Q: What does GGA-PBEsol give for Sr4Po3S (space group Pm-3m, #221)?
A: The cell volume is 287.1 Å³ and the number of formula units Z is 1.

Q: What does r²SCAN give for V2AlC (space group R3m, #160)?
A: The cell volume (hexagonal axes) is 142.0 Å³ and the number of atoms in the cell is 12.

Q: What does r²SCAN give for TiV2Ge2 (space group P4/mbm, #127)?
A: The cell volume (Z = 2) is 145.4 Å³.

Task: estimate the r²SCAN result for YMn3Au2 (space group P6/mmm, #191).
Answer: cell volume (Z = 1) 113.3 Å³

Q: What does r²SCAN give for tolovkite (IrSbS)?
A: The cell volume (Z = 4) is 224.1 Å³ and the volume per atom is 18.68 Å³.

Task: estimate the r²SCAN result for ScMgPt (space group Pnma, #62).
Answer: cell volume (12 atoms) 227.3 Å³ and volume per atom 18.94 Å³

Task: estimate the SCAN result for Hf3AlN (space group Cmcm, #63).
Answer: cell volume (Z = 4) 327.4 Å³

Q: What does r2SCAN+rVV10 give for NaPtAlO4 (space group Imma, #74)?
A: The cell volume (Z = 4) is 296.2 Å³ and the volume per atom is 10.58 Å³.

Q: What does HSE06 give for Sc5GaN6 (space group P2/m, #10)?
A: The cell volume (Z = 1) is 132.0 Å³.

Q: What does r²SCAN give for Mg2Pt5Au (space group Pbam, #55)?
A: The cell volume (Z = 2) is 247.5 Å³ and the volume per atom is 15.47 Å³.

Task: estimate the r²SCAN result for 1T-NiTe2 (space group P-3m1, #164).
Answer: cell volume 69.86 Å³ and number of formula units Z 1

Q: What does r²SCAN give for LiAlSiS4 (space group P222, #16)?
A: The cell volume (21 atoms) is 439.5 Å³.

Task: estimate the r²SCAN result for Y3HfN4 (space group Cmmm, #65).
Answer: cell volume 219.0 Å³ and number of atoms in the cell 16

Task: estimate the r2SCAN+rVV10 result for SnN7H16Se3 (space group P-1, #2).
Answer: cell volume (Z = 2) 575.1 Å³

Q: What does GGA-PBE give for Ag2FBr (space group P4/nmm, #129) (remark: doubtful)?
A: The cell volume is 169.4 Å³ and the number of formula units Z is 2.

Task: estimate the SevenNet-0 (machine-learned potential) result for Ti2S (space group P-3m1, #164).
Answer: cell volume (3 atoms) 48.80 Å³ and volume per atom 16.27 Å³

Q: What does GGA-PBE give for AuLaTe2 (space group R-3m, #166)?
A: The cell volume (hexagonal axes) is 371.5 Å³ and the number of formula units Z is 3.

Q: What does MACE-MPA-0 (machine-learned potential) give for In2Al4P3Sb3 (space group P3m1, #156)?
A: The cell volume (Z = 1) is 319.7 Å³ and the volume per atom is 26.64 Å³.

Task: estimate the r2SCAN+rVV10 result for Li3Ba2HgSb4 (space group P-4m2, #115).
Answer: cell volume 266.1 Å³, number of formula units Z 1 and volume per atom 26.61 Å³

Task: estimate the r2SCAN+D3(BJ) result for Ga2Se3 (space group C2/m, #12).
Answer: cell volume (Z = 4) 501.4 Å³

Q: What does HSEsol give for Dy2ScInO (space group P4/mmm)?
A: The cell volume (Z = 1) is 99.29 Å³.

Q: What does SevenNet-l3i5 (machine-learned potential) give for LiSbO2 (space group C2/c, #15)?
A: The cell volume (16 atoms) is 203.0 Å³ and the volume per atom is 12.69 Å³.

Q: What does rVV10 give for ordered SbSe1.5S0.5 (space group Cm, #8)?
A: The cell volume (24 atoms) is 662.1 Å³.

Q: What does GGA-PBEsol give for Ca2TiRh3 (space group R-3m, #166)?
A: The cell volume (hexagonal axes, Z = 3) is 322.4 Å³.

Task: estimate the GGA-PBEsol result for K4ZnSb2 (space group R-3m).
Answer: cell volume (hexagonal axes, Z = 3) 872.9 Å³ and volume per atom 41.57 Å³

Q: What does MACE-MPA-0 (machine-learned potential) give for Fe6ZnSi (space group P2/m, #10)?
A: The cell volume (Z = 1) is 95.50 Å³ and the volume per atom is 11.94 Å³.

Q: What does r²SCAN give for ordered YTa0.5Nb0.5O4 (space group Immm, #71)?
A: The cell volume (24 atoms) is 318.5 Å³.

Task: estimate the GGA-PBE result for AlBN2 (space group P-4m2).
Answer: cell volume 32.76 Å³ and number of atoms in the cell 4

Q: What does GGA-PBEsol give for Mg2ZnGeO4 (space group C2/m)?
A: The cell volume is 166.8 Å³ and the number of formula units Z is 2.

Q: What does r²SCAN give for Sc2Zr3Hg4B8 (space group R-3m, #166)?
A: The cell volume (hexagonal axes) is 701.2 Å³, the number of atoms in the cell is 51 and the volume per atom is 13.75 Å³.

Task: estimate the GFN1-xTB (tight binding) result for GaP (space group R-3m).
Answer: cell volume (hexagonal axes, Z = 6) 282.6 Å³

Q: What does GGA-PBEsol give for Ga2Al2N3P (space group Pm, #6)?
A: The cell volume (8 atoms) is 103.5 Å³.